Computed values

[r2SCAN meta-GGA] MgAgAs-type HoAuSn: static dielectric constant = 20.4
[DFT (PBEsol)] CdBe6S7 (R3m): static dielectric constant = 7.9
[r2SCAN meta-GGA] delafossite silver indium oxide (R-3m): static dielectric constant = 8.5
[r2SCAN meta-GGA] rhombohedral potassium metaniobate (R3m): static dielectric constant = 33.8 [experiment: KNbO3 (Amm2): static permittivity 700 (293 K, approximate value)]
[r2SCAN meta-GGA] LiIO3 (Pna21): static dielectric constant = 6.5 [experiment: LiIO3 (P63): static permittivity 6.6 (for longitudinal-wave transducer element)]
[r2SCAN+U and HSE06] Eu2FeH6 (Fm-3m): static dielectric constant = 11.4
[r2SCAN meta-GGA] KLu2NbO6 (R3): static dielectric constant = 14.2
[DFT (PBEsol)] ordered Mg0.5Cd0.5Se (Cm), at 1 GPa: static dielectric constant = 8.6
[DFT (PBEsol)] TlMgScCl6 (P312): static dielectric constant = 9.4
[r2SCAN meta-GGA] beta-NaLiSO4 (P31c): static dielectric constant = 6.3
[DFT (PBEsol)] ordered Mg0.5Hg0.5C2N2S2 (I-4), on the lattice of CdHgC4N4S4: static dielectric constant = 5.2
[r2SCANh] NaAuGa2S4 (Cm): static dielectric constant = 7.6
[DFT (PBEsol)] LiLa2AuO2Te2 (P-4m2) (remark: doubtful): static dielectric constant = 20.7
[r2SCAN+U and HSE06] CuNiP2O7 (C2): static dielectric constant = 11.5
[r2SCAN meta-GGA] Cs3Al2F9 (P63/mmc): static dielectric constant = 6.3
[DFT (PBEsol)] RbKS5 (Cm): static dielectric constant = 6.3
[DFT (PBEsol)] Sr3Al3Si2VO14 (P321): static dielectric constant = 35.2
[r2SCAN+D3(BJ)] ordered Ge0.5Si0.5O2 (Cc): static dielectric constant = 4.5
[r2SCAN meta-GGA] BiZrTaO6 (P-31c): static dielectric constant = 110.0
[PBEsol+U] CuNiRhF6 (P42nm): static dielectric constant = 6.9
[r2SCAN and r2SCAN+rVV10] AgCd2GaSe2S2 (Cm): static dielectric constant = 10.8
[DFT (PBEsol)] potassium iodate (Pmn21): static dielectric constant = 11.7 [experiment: KIO3 (P1): static permittivity 10 (293 K, at 100 kHz)]
[r2SCAN and r2SCAN+rVV10] PrTeCl (P4/nmm): static dielectric constant = 16.2
[r2SCAN meta-GGA] huntite-type terbium aluminium borate: static dielectric constant = 10.4
[r2SCAN meta-GGA] Ga2BP3 (Cmc21), +1.5% uniaxial strain along [010]: static dielectric constant = 11.1
[r2SCAN meta-GGA] thiogallate-type cadmium aluminum sulfide: static dielectric constant = 7.6
[r2SCAN+U and HSE06] Fe2InSnO6 (P1): static dielectric constant = 14.5
[r2SCAN and r2SCAN+rVV10] Ba2AuAs (Fm-3m): static dielectric constant = 29.7